Calculated properties

FeIBrF (space group P4_2mc, #105) was studied in r2SCAN+rVV10, where its total magnetic moment per formula unit equals 0.00 μ_B.
Within r2SCAN, Pd3Zn (space group P4/mmm, #123) is found to have a magnetic moment of 0.00 μB/formula unit.
CrS (space group P2_1/c, #14) was studied in HSE06, where its net moment per formula unit equals 0.00 μB.
CrTaAs2 (space group P-3m1, #164) was studied in r2SCAN+rVV10, where its magnetic moment per formula unit equals 0.00 μB.
Sr3TaAs3O (space group R3m, #160) was studied in PBE, where its magnetic moment per formula unit equals 0.00 μB.
Within r2SCAN, CoV2Se4 (space group C2/m) (remark: the magnetic order is undecided) is found to have a net magnetic moment of 0.00 μB per formula unit.
Within r2SCAN, U3Pt3Sn4 (space group I-43d, #220) is found to have a magnetic moment per formula unit of 0.00 μB.
Within r2SCAN, MoPO4 (space group Cmcm) is found to have a net moment of 0.00 μB/formula unit.
Within r2SCAN, Fe2RhPd (space group I4/mmm) is found to have a total magnetic moment per formula unit of 0.00 μ_B.
Within r2SCAN, La4Pt6O19 (space group Pn-3) is found to have a magnetic moment per formula unit of 2.00 μB.
KRa2IO6 (space group C2/m, #12) was studied in r2SCAN, where its net moment equals 0.00 μB/formula unit.
TlPuVCl6 (space group P-31c, #163) was studied in r2SCAN+U+rVV10, where its total magnetic moment equals 0.00 μB per formula unit.
LuBi2O4Cl (space group P4/mmm) was studied in r2SCAN+U, where its net moment per formula unit equals 0.00 μB.
Sm3Ni6Ga2 (space group Im-3m, #229) was studied in r2SCAN (remark: 4f moments left out), where its total magnetic moment equals 0.00 μB/formula unit.
CoNiAl (space group F-43m) was studied in LAK (remark: another spin order may be lower), where its net magnetisation equals 2.20 μB per formula unit.
Within r2SCAN, Li4ScOsO6 (space group C2/m, #12) is found to have a total magnetic moment of 0.00 μB per formula unit.
KYVO4 (space group Pbcm, #57) was studied in r2SCAN, where its total magnetic moment per formula unit equals 0.00 μB.
Within PBE+U, NaSrVO4 (space group Pnma, #62) is found to have a net magnetisation of 0.00 μB per formula unit.
Within r2SCAN+rVV10, BiAlTeO6 (space group P-31c, #163) is found to have a magnetic moment of 0.00 μB/formula unit.
Sr2FeO4 (space group Cmce) was studied in r2SCAN+U (remark: the magnetic order is undecided), where its magnetic moment equals 4.00 μB per formula unit.
Within r2SCAN+rVV10, HgBe2Te3 (space group Imm2, #44) is found to have a total magnetic moment of 0.00 μB per formula unit.
Pt10CuNi (space group P2/m, #10) was studied in mBEEF (remark: another spin order may be lower), where its magnetic moment equals 1.81 μB per formula unit.
thortveitite-type Mn2P2O7 was studied in PBE (remark: other calculations of this phase find no net moment), where its total magnetic moment per formula unit equals 10.00 μ_B.
Within r2SCAN+rVV10, Ga38As33 (space group P31m, #157) is found to have a magnetic moment per formula unit of 0.00 μB.